Calculated properties

Ru₂CoHf₃ in No. 123 / r2SCAN / magnitude of the spin contribution to the cobalt magnetic moment in the presence of SOC: 1.49 μB / net spin magnetisation including spin-orbit coupling: 1.15 μB per formula unit
Am2ReO5 in I4/m / r2SCAN / magnitude of the spin contribution to the americium magnetic moment in the presence of SOC: 5.19 μB
NpUBa₂O₆ in No. 12 / r2SCAN+U / magnitude of the spin contribution to the uranium magnetic moment in the presence of SOC: 1.56 μB / magnitude of the spin contribution to the neptunium magnetic moment in the presence of SOC: 2.48 μB
PuCuNaS₃ in No. 63 / r2SCAN / magnitude of the spin contribution to the plutonium magnetic moment in the presence of SOC: 3.90 μB / net spin magnetisation including spin-orbit coupling: 3.86 μB per formula unit
NpCs₂Cl₄F₂ in No. 139 / r2SCAN+U / magnitude of the spin contribution to the neptunium magnetic moment in the presence of SOC: 2.39 μB / net spin magnetisation including spin-orbit coupling: 2.88 μB per formula unit
AlIrMn₂ in No. 216 / r2SCAN / magnitude of the spin contribution to the iridium magnetic moment in the presence of SOC: 0.22 μB
Fe₂FrBr₈ in No. 12 / r2SCAN+U+rVV10 / magnitude of the spin contribution to the iron magnetic moment in the presence of SOC: 3.82 μB
NiHg₂Rb₃Cl₉ in No. 164 / r2SCAN+U+rVV10 / magnitude of the spin contribution to the nickel magnetic moment in the presence of SOC: 1.64 μB
TaMn₂Na₂Se₆ in No. 12 / r2SCAN / magnitude of the spin contribution to the manganese magnetic moment in the presence of SOC: 4.11 μB
AmPuBa₂O₆ in No. 71 / r2SCAN+U / magnitude of the spin contribution to the plutonium magnetic moment in the presence of SOC: 3.33 μB / magnitude of the spin contribution to the americium magnetic moment in the presence of SOC: 4.40 μB / net spin magnetisation including spin-orbit coupling: 8.69 μB per formula unit
PuCaSr₂O₆ in No. 14 / r2SCAN / magnitude of the spin contribution to the plutonium magnetic moment in the presence of SOC: 1.84 μB / net spin magnetisation including spin-orbit coupling: 1.87 μB per formula unit
Ir₅Ni in No. 59 / r2SCAN / magnitude of the spin contribution to the nickel magnetic moment in the presence of SOC: 0.28 μB